{"formula": "MnAu", "sg": "Pm-3m, cubic", "xc": "r2SCAN", "remark": "not the ground state", "unit cell volume [Å³]": 33.08, "number of atoms in the cell": 2}